Calculated properties

Task: estimate the DFT (r2SCAN) result for V3Ge5 (Pnna).
Answer: volume per atom 16 Å³/atom